Ho2 Ni6 P7 V6 in P-6 | PBE | volume of the conventional unit cell 276.6 Å³ | number of formula units Z 1 | volume per atom 13.17 Å³
As2 Ga3 In3 Sb4 in P3m1 | r2SCANh+SOC | volume of the conventional unit cell (Z = 1) 355.1 Å³
Ca2 N1 Na1 Se1 in P4/mmm | PET-OMAD-S (machine-learned potential) | cell volume 100.8 Å³ | number of atoms in the cell 5 | volume per atom 20.15 Å³
Ba3 Ga2 Hf1 O8 in P-3m1 | r2SCAN | volume of the conventional unit cell 218.4 Å³ | number of atoms in the cell 14
Zr3NbMn4 in Pmmm | PBEsol | volume of the unit cell 120.9 Å³ | number of atoms in the cell 8
LaAu2In2 in P4/nmm | r2SCAN | volume of the conventional unit cell 242.3 Å³ | number of formula units Z 2
In3 Pd2 in P-3m1 | PBEsol | unit cell volume (Z = 1) 98.00 Å³
Cs1 Hg1 Sb1 Se3 in Cmcm | r2SCAN | volume of the unit cell (Z = 4) 770.2 Å³
WS2 in P42/mnm | r2SCAN | cell volume (6 atoms) 110.5 Å³ | volume per atom 18.41 Å³
Ag5PS4Cl2 in Amm2 | PBE | conventional cell volume 531.6 Å³ | number of atoms in the cell 24
Ge2 Hf2 Ta1 in P4/mbm | r2SCAN | unit cell volume 178.2 Å³ | number of atoms in the cell 10
Pb3 Se4 Sn1 in I4/mmm | LDA | conventional cell volume (Z = 2) 431.3 Å³ | volume per atom 26.95 Å³
Ba1 Ca1 Ge4 Ni2 Ru2 in C222 | r2SCAN+rVV10 | unit-cell volume 370.4 Å³ | number of formula units Z 2
KNa4I5 in I4/mmm | PET-MAD-S 1.6+D3(BJ) (machine-learned potential) | unit cell volume (20 atoms) 688.9 Å³
Co1 Fe1 Li4 S4 in Cm | r2SCAN | unit cell volume 343.2 Å³ | number of atoms in the cell 20
ordered InP0.5As0.5 in Pmn2_1 | PET-OMat-S (machine-learned potential) | volume of the unit cell 224.0 Å³ | number of atoms in the cell 8 | volume per atom 28.00 Å³
wurtz-stannite AgCd2GaS4 | r2SCAN | cell volume (Z = 2) 375.2 Å³
Mn1 Nb1 Zn6 in P4/mmm | r2SCAN+rVV10 | unit cell volume (8 atoms) 113.2 Å³
Li1 Na2 S4 Sb1 in P-42m | r2SCAN | unit cell volume 293.8 Å³ | number of formula units Z 1 | volume per atom 36.72 Å³
Cs1 Ir1 Te2 in R-3m | r2SCAN+D3(BJ)-ATM | unit cell volume (hexagonal axes, 12 atoms) 366.5 Å³ | volume per atom 30.54 Å³
L12 Pt3Ag | PBEsol | conventional cell volume (Z = 1) 61.14 Å³
Ge2 Pb1 Si1 in P-4m2 | PBE | unit-cell volume (Z = 1) 108.2 Å³
Ga2 Li1 Pt1 in Fm-3m | PET-OMAD-S (machine-learned potential) | conventional cell volume (16 atoms) 225.3 Å³
Fr1 La1 O8 Se2 in P-3 | r2SCAN | volume of the unit cell 255.2 Å³ | number of formula units Z 1